Computed values

When Sn$_2$ZnPb$_3$Te$_6$ (Amm2) is calculated with rev-vdW-DF2, the volume of the conventional unit cell (Z = 2) is 812.6 Å³.

When TaWV2P4 (tantalum tungsten vanadium phosphide) (Fmm2, #42) is calculated with DFT (PBEsol), the volume of the conventional unit cell (32 atoms) is 444.8 Å³.